{"formula": "WMoNiRu", "sg": "Pmmm, orthorhombic", "xc": "r²SCAN", "energy above hull (E_hull) [meV/atom]": 56, "atomization energy per atom [eV atom⁻¹]": 6.12, "N(EF) [per eV per atom]": 0.61, "unrenormalized Sommerfeld coefficient γ0 [mJ/(mol K²)]": 5.80, "D_calc [g/cm³]": 13.23, "formation energy with SOC [eV atom⁻¹]": 0.021}
{"formula": "VMoF₈", "sg": "P2₁/c, monoclinic", "xc": "PET-OMat, harmonic, at constant volume, on a structure that the potential relaxed and DFT didn't", "harmonic heat capacity at 298 K by a learned potential [J/(mol K)]": 206}
{"formula": "Mg₄Ir", "sg": "I4/m, tetragonal", "xc": "r²SCAN", "energy above hull (E_hull) [meV/atom]": 83, "atomization energy per atom [eV atom⁻¹]": 3.01, "N(EF) [per eV per atom]": 0.35, "unrenormalized Sommerfeld coefficient γ0 [mJ/(mol K²)]": 4.10, "D_calc [g/cm³]": 5.40, "formation energy with SOC [eV atom⁻¹]": -0.204}
{"formula": "La₂AsSe", "sg": "P4/mmm, tetragonal", "xc": "PET-OMAD-S (machine-learned potential)", "wavenumber of the lowest-lying optical phonon at the Brillouin zone centre (negative if imaginary) [cm⁻¹]": 53.68, "αV/3 (300 K) [ppm/°C]": 8.365, "linear thermal expansion coefficient perpendicular to the c axis at room temperature [ppm/°C]": 8.615, "αc at room temperature [ppm/°C]": 7.865, "mode-averaged Grüneisen parameter at room temperature": 1.284, "heat capacity at room temperature under constant pressure [J/(mol K)]": 98.20}
{"formula": "Co₃Pd₃Pt₂", "sg": "Cmmm, orthorhombic", "xc": "r²SCAN", "energy above hull (E_hull) [meV/atom]": 33, "atomization energy per atom [eV atom⁻¹]": 4.79, "N(EF) [per eV per atom]": 0.58, "unrenormalized Sommerfeld coefficient γ0 [mJ/(mol K²)]": 10.96, "D_calc [g/cm³]": 13.32, "formation energy with SOC [eV atom⁻¹]": -0.051}
{"formula": "Ca3CdF8", "sg": "Pm-3m", "xc": "PBEsol", "αV/3 (300 K) [ppm/°C]": 18.11, "mode-averaged Grüneisen parameter at room temperature": 1.827, "heat capacity at room temperature under constant pressure [J/(mol K)]": 272.4, "298.15 K entropy [J/(mol K)]": 290.9}
{"formula": "Ti₃Fe₃Ge₂Si", "sg": "P6̄2m, hexagonal", "xc": "r²SCAN", "energy above hull (E_hull) [meV/atom]": 0.0, "atomization energy per atom [eV atom⁻¹]": 5.07, "N(EF) [per eV per atom]": 0.50, "unrenormalized Sommerfeld coefficient γ0 [mJ/(mol K²)]": 10.53, "D_calc [g/cm³]": 6.52}
{"formula": "BeCd₃Se₂Te₂", "sg": "Cmm2, orthorhombic", "xc": "r²SCAN", "wavenumber of the lowest-lying optical phonon at the Brillouin zone centre (negative if imaginary) [cm⁻¹]": 36.55, "αV/3 (300 K) [ppm/°C]": 6.527, "mode-averaged Grüneisen parameter at room temperature": 0.720, "heat capacity at room temperature under constant pressure [J/(mol K)]": 188.80, "298.15 K entropy [J/(mol K)]": 322.88}
{"formula": "MgTiPd₂", "sg": "Fm3̄m, cubic", "xc": "PBEsol+DMFT", "electronic specific heat coefficient Cel/T [mJ/(mol K²)]": 9.544}
{"formula": "amorphous Zr36Ir26Cu21Ta17", "xc": "r²SCAN", "remark": "a learned potential made the glass", "vibrational entropy at room temperature [k_B per atom]": 4.69, "phonon zero-point energy [meV/atom]": 25.2}
{"formula": "TiPdSn", "sg": "P6₃/mmc, hexagonal", "xc": "r²SCAN", "energy above hull (E_hull) [meV/atom]": 92, "atomization energy per atom [eV atom⁻¹]": 4.56, "N(EF) [per eV per atom]": 0.56, "unrenormalized Sommerfeld coefficient γ0 [mJ/(mol K²)]": 3.96, "D_calc [g/cm³]": 8.53, "formation energy with SOC [eV atom⁻¹]": -0.539}
{"formula": "NiAgZn4", "sg": "C2/m", "case": "(100) surface, 4.3 Å film", "xc": "PBEsol+DMFT", "electronic specific heat coefficient Cel/T [mJ/(mol K²)]": 8.286}
{"formula": "Si2MoVN4", "sg": "P3m1", "xc": "PBEsol+DMFT", "electronic specific heat coefficient Cel/T [mJ/(mol K²)]": 8.472}
{"formula": "BaIr₂B₂", "sg": "Fddd, orthorhombic", "xc": "r²SCAN", "energy above hull (E_hull) [meV/atom]": 0.0, "atomization energy per atom [eV atom⁻¹]": 6.34, "N(EF) [per eV per atom]": 0.22, "unrenormalized Sommerfeld coefficient γ0 [mJ/(mol K²)]": 2.65, "D_calc [g/cm³]": 11.21, "formation energy with SOC [eV atom⁻¹]": -0.588}
{"formula": "Ba₂GaBi₅", "sg": "I4mm, tetragonal", "xc": "r2SCAN+rVV10", "energy above hull (E_hull) [meV/atom]": 109, "atomization energy per atom [eV atom⁻¹]": 3.04, "N(EF) [per eV per atom]": 0.48, "unrenormalized Sommerfeld coefficient γ0 [mJ/(mol K²)]": 9.04, "D_calc [g/cm³]": 8.23, "formation energy with SOC [eV atom⁻¹]": -0.536}
{"formula": "Ti₂AuN MAX phase", "xc": "r²SCAN", "energy above hull (E_hull) [meV/atom]": 38, "atomization energy per atom [eV atom⁻¹]": 5.62, "N(EF) [per eV per atom]": 0.37, "unrenormalized Sommerfeld coefficient γ0 [mJ/(mol K²)]": 3.44, "D_calc [g/cm³]": 9.55, "formation energy with SOC [eV atom⁻¹]": -1.239}